- Ti2WFe5B2 in P4/mbm, no. 127: r²SCAN principal EFG component Vzz at the Ti site 0.90 ×10²¹ V/m², Ti quadrupolar asymmetry parameter ηQ 0.62, magnitude of the Ti quadrupole coupling constant 5.40 MHz, highest nuclear quadrupole resonance frequency of titanium 1.11 MHz, principal EFG component Vzz at the W site -10.6 ×10²¹ V/m², W quadrupolar asymmetry parameter ηQ 0.00
- ZnGa2SiSb4 in I-4, no. 82, temperature: 300: Boltzmann equation in PET-MAD, on a structure that the potential relaxed and DFT didn't coherence (tunnelling) conductivity normalised to total κL at room temperature (BTE, MLIP force constants) 0.31 %, proportion of heat-carrying phonon scattering due to 4-phonon interactions at room temperature (Peierls-Boltzmann equation, machine-learning force field) 13.8 %, thermal-conductivity-weighted median phonon mean free path at room temperature from the BTE with a machine-learning interatomic potential 818.5 nm, κph(300 K) along a from Boltzmann transport with a machine-learned force field 29.83 W m-1 K-1, lattice contribution to the thermal conductivity along b at room temperature (Boltzmann transport, ML interatomic potential) 29.83 W m-1 K-1, κph ∥ c (300 K, BTE, ML potential) 26.66 W m-1 K-1
- BSCl in Pnma: HSE calculated band gap 3.83 eV
- Y2Cu3 in Cmce, no. 64: r²SCAN net magnetization 0.00 Bohr magnetons per atom
- Ca5Ge2P6 in Pbam, no. 55, at T = 300 K: r²SCAN single-grain lattice thermal conductivity κl (a axis, 100 nm grain) 2.2 W m-1 K-1, intragrain lattice thermal conductivity along b for a grain size of 100 nm 1.4 W m-1 K-1, grain-interior phonon thermal conductivity parallel to c at 100 nm grain size 4.2 W m-1 K-1
- C3H10Cl2N2Pd in Pbcm, no. 57: r2SCAN+rVV10 magnitude of the Cl quadrupole coupling constant 28.7 MHz, highest nuclear quadrupole resonance frequency of chlorine 14.5 MHz
- CsMnBi in P4/nmm, no. 129: r2SCAN+rVV10 spacing between the uppermost valence band and the next one of like spin 0.00 eV
- C15H11ClO2 in P-1, no. 2: r2SCAN+rVV10 calculated Eg^dir 2.75 eV
- AuS2Br in C222_1, no. 20: r2SCAN+D3(BJ) ΔHf -0.21 eV per atom
- Ti6ZnSn in P4/mmm, no. 123: PBEsol+DMFT largest paramagnetic-state d-shell local moment at long times 0.289 μ_B, largest equal-time local magnetic moment of any d shell 1.712 μ_B, quasiparticle mass enhancement 1.299
- tetragonal ZnSiAs2(110) deposited on cubic CuBr(110): r2SCAN+rVV10 work of separation (WoS) 0.91 J/m², minimum atom–atom separation across the interface 2.28 Å, dipole-induced energy shift at the interface 0.06 eV
- AuMnZrS4 in Imma, no. 74: HSE largest single-site spin moment (m_max) 4.153 μ_B
- β-copper pyrophosphate: r²SCAN electron effective mass m* 7.90 m_e
- PbSbNO2 in Ima2: revPBE0 calculated band gap 1.21 eV
- YMg2Ga2 in I4/mmm, no. 139: r²SCAN bare intraband plasma frequency ħω_p 4.40 eV, minimum unscreened plasma energy over polarizations 4.10 eV, lowest plasmon energy 13.15 eV, −ε1/ε2 at 633 nm 0.49, αs (opaque sample) 38 %, T_vis of a 10 nm film 29 %
- Rb2TbYO4 in P-3m1, Zr on Tb's site: r2SCAN with HSE06 band edges (remark: further charges may be stable; 4f levels left out) E(+1/0) - E_VBM 4.49 eV, E_CBM - E(+1/0) 0.82 eV
- Ba2MnCl6 in P2_1/c, no. 14: r2SCAN+U+rVV10 mean atoms-in-molecules (AIM) charge on Ba 1.62 e, mean atoms-in-molecules (AIM) charge on Mn 1.44 e, mean atoms-in-molecules (AIM) charge on Cl -0.78 e
- ErRuSi in Pnma: r²SCAN shear modulus 59.9 GPa, Young's modulus E 158 GPa, Poisson's ratio σ 0.32, ρ 9.43 g/cm^3, inverse volume compressibility 146 GPa, universal elastic anisotropy index 0.57
- tetragonal calcium tungstate: r²SCAN depth of the electron polaron state below the conduction band minimum 1.87 eV, electron self-trapping energy 0.82 eV
- Sr2BiV3O11 in P-1, no. 2: r2SCAN+SOC spin-splitting energy ΔE (VB) 0.00 meV, spin-splitting parameter α of the valence band 0.00 eV Å, spin splitting of the conduction band 0.00 meV, conduction-band spin-splitting coefficient α 0.00 eV Å
- Ti2Fe3Ge in P6_3/mmc, no. 194: r²SCAN volume-normalized absorption cross section of a small nanosphere in water (400–700 nm) 13 μm²/μm³, volume-normalized absorption cross section of a small nanosphere in water (700–1350 nm) 3.9 μm²/μm³
- Ba2SiS4 in P21/m: SevenNet-l3i5 (machine-learned potential) Voigt–Reuss–Hill shear modulus 11.03 GPa, polycrystalline Young's modulus (Hill) 28.28 GPa, ν_VRH 0.281, polycrystalline longitudinal sound velocity 3.177 km s⁻¹, speed of sound (shear waves, polycrystal) 1.752 km s⁻¹, θD from elastic constants 190.4 K
- beta-gallium oxide, H interstitial defect: r²SCAN (remark: at or just beyond a band edge in HSE06) E(+1/-1) - E_VBM 3.47 eV
- AuCu2Sn3 in P-3m1, no. 164, neutral vacant Sn site (site 1 of 3), 36 atoms per supercell: optB88-vdW D(E) averaged from about 0.4 eV below to about 0.4 eV above EF 0.363 states/eV per atom
- LaAg2O4 in I4_1/a, no. 88: r²SCAN effective hole mass parallel to the ab plane 14 m_e, hole eff. mass (c direction) 11 m_e
- CoGa2TeO6 in C2/c, no. 15: HSE calculated band gap 4.04 eV
- Sn3P4 in P-43m, no. 215: GGA-PBEsol calculated smallest direct gap 0.759 eV
- brookite titanium dioxide, sheared by +2.25% between the [001] and [010] axes: Buckingham (force field) strain energy 2.638 meV per atom, σ_shear 3.554 GPa
- LaAgSe2 in P-421m: strained cells' stresses (r2SCAN+rVV10) longitudinal modulus CL as entered in AMSET 81 GPa
- Sr2IrZn3Ga4 in P-4m2, no. 115: r²SCAN imaginary part of the interband dielectric function at 3 eV 10, imaginary part of the interband dielectric function at 5 eV 6.1
- CsRb2Ag3As2 in R-3m, no. 166, biaxially strained by -1.5% in the (0001) plane: LAK (remark: doubtful) reciprocal of the direction-averaged inverse hole effective mass 0.765 m_e
- CrMoRu6 in P-6m2, no. 187: LDA D(E) averaged from about 0.4 eV below to about 0.4 eV above EF 1.002 states/eV per atom